Calculated properties

With r2SCAN+SOC, we obtain for RuW (space group Cmmm) a unit cell volume of 118.2 Å³ and a number of formula units Z of 4.
With DFT (r2SCAN), we obtain for LaNb$_3$O$_9$ (space group P6$_3$/m) a unit cell volume of 452.4 Å³ and a number of formula units Z of 2.
With DFT-PBEsol, we obtain for Al$_2$CoPt$_2$Ti (space group Pm) a unit cell volume of 82.94 Å³, a number of atoms in the cell of 6 and a volume per atom of 13.82 Å³.
With SevenNet-l3i5 (machine-learned potential), we obtain for TaNbAsO7F (space group Amm2) a unit cell volume (22 atoms) of 257.2 Å³ and a volume per atom of 11.69 Å³.
Calculations on CsF$_2$ (space group I4/mmm) with HISS yield a unit cell volume of 126.9 Å³ and a number of formula units Z of 2.
Calculations on Ag2HgSiSTe3 (space group Cm) with hybrid DFT (HSE06) yield a unit cell volume (Z = 2) of 477.7 Å³.
Calculations on ordered In$_{0.2}$Ga$_{0.8}$Sb (space group R3m) with DFT-PBEsol yield a unit cell volume (hexagonal axes, 30 atoms) of 892.0 Å³ and a volume per atom of 29.73 Å³.
Calculations on Al$_3$GePt$_4$Sr$_2$ (space group P$\bar{4}$m2) with DFT (r2SCAN) yield a unit cell volume (10 atoms) of 196.7 Å³.
Calculations on braunite (Mn$_7$O$_{12}$Si) with RPBE yield a unit cell volume of 1754 Å³ and a number of atoms in the cell of 160.
With DFT (r2SCAN), we obtain for double perovskite Ca$_2$InNbO$_6$ a unit cell volume of 249.6 Å³, a number of atoms in the cell of 20 and a volume per atom of 12.48 Å³.
Calculations on CrMn$_6$P$_4$ (space group P$\bar{6}$m2) with DFT (r2SCAN) yield a unit cell volume (Z = 1) of 137.8 Å³ and a volume per atom of 12.53 Å³.
With DFT (r2SCAN), we obtain for Ru$_2$TaZr (space group Fm$\bar{3}$m) a unit cell volume (Z = 4) of 262.6 Å³.
Calculations on AlIn$_4$P$_4$Sb (space group R3m) with GFN1-xTB (tight binding) yield a unit cell volume (hexagonal axes) of 792.2 Å³ and a number of formula units Z of 3.
Calculations on AlAs$_2$B$_4$P$_3$ (space group R3m) with GFN1-xTB (tight binding) yield a unit cell volume (hexagonal axes, 30 atoms) of 423.4 Å³ and a volume per atom of 14.11 Å³.
With DFT (r2SCAN), we obtain for Cu$_3$Mg$_3$Y (space group P6$_3$/m) a unit cell volume of 258.6 Å³ and a number of atoms in the cell of 14.
With hybrid DFT (HSE06), we obtain for Ag2AlBS4 (space group I-4) a unit cell volume of 299.4 Å³, a number of formula units Z of 2 and a volume per atom of 18.71 Å³.
Calculations on CdPbSe$_2$ (space group P3m1) with DFT-PBEsol yield a unit cell volume (4 atoms) of 131.1 Å³.
Calculations on LiLuO$_{12}$P$_4$ (space group C2/c) with DFT (r2SCAN) yield a unit cell volume (Z = 4) of 867.6 Å³ and a volume per atom of 12.05 Å³.
Calculations on Al$_2$O$_6$SrTi (space group R32) with DFT (r2SCAN) yield a unit cell volume (hexagonal axes) of 302.1 Å³ and a number of formula units Z of 3.
Calculations on Bi$_3$InTe$_4$ (space group I4/mmm) with SevenNet-l3i5 (machine-learned potential) yield a unit cell volume (Z = 2) of 546.9 Å³.
Calculations on CdMg$_4$O$_6$Zn (space group C2/m) with hybrid DFT (HSE06) yield a unit cell volume (Z = 2) of 242.0 Å³.
With PET-OMat-S (machine-learned potential), we obtain for B3 BeTe a unit cell volume of 182.0 Å³ and a number of atoms in the cell of 8.
Calculations on Ag$_5$LaS$_4$ (space group C2/m) with DFT-PBEsol yield a unit cell volume (20 atoms) of 420.5 Å³ and a volume per atom of 21.02 Å³.
With r2SCAN+rVV10, we obtain for Bi3Te2Se (space group P-3m1) a unit cell volume (12 atoms) of 400.1 Å³.
Calculations on Al$_2$GaO$_6$Y (space group R32) with DFT-PBE yield a unit cell volume (hexagonal axes, 60 atoms) of 637.2 Å³.
With MS2, we obtain for hcp Cu (space group P63/mmc) a unit cell volume of 22.69 Å³ and a number of atoms in the cell of 2.
With r2SCAN+U, we obtain for CdO$_{10}$P$_2$V$_2$ (space group Fdd2) a unit cell volume (120 atoms) of 1313 Å³.
Calculations on B$_3$CoNi$_2$ (space group Amm2) with DFT-PBEsol yield a unit cell volume (Z = 4) of 186.0 Å³.
Calculations on Ca$_2$CrO$_6$Os (space group P2$_1$/m) with r2SCAN+U yield a unit cell volume (20 atoms) of 223.6 Å³.
Calculations on Ni$_2$PdSi$_4$Ti (space group Pm) with DFT (LDA) yield a unit cell volume (Z = 1) of 103.7 Å³.
With MACE-MPA-0 (machine-learned potential), we obtain for Ca3SO6 (space group R-3) a unit cell volume (hexagonal axes, Z = 3) of 349.4 Å³.
With r2SCAN+rVV10, we obtain for Al$_4$As$_4$CdSe (space group Cm) a unit cell volume (Z = 2) of 472.6 Å³.